Simulation summary

r2SCAN run on Ge3 La2 O2 Sc4 in I4/mmm, #139 finished: distance to the convex hull = 27 meV atom⁻¹, cohesive energy = 5.58 eV atom⁻¹, electronic DOS g(E_F) = 0.32 per eV per atom, bare linear specific-heat coefficient γ_b = 8.2 mJ/(mol K²), D_calc = 5.29 g/cm³
r2SCAN run on Co1 Fe1 Ir2 Nb2 Zn2 in P-4m2, #115 finished: distance to the convex hull = 69 meV atom⁻¹, cohesive energy = 5.27 eV atom⁻¹, electronic DOS g(E_F) = 0.51 per eV per atom, bare linear specific-heat coefficient γ_b = 9.52 mJ/(mol K²), D_calc = 11.87 g/cm³, DFT+SOC formation energy = -0.338 eV atom⁻¹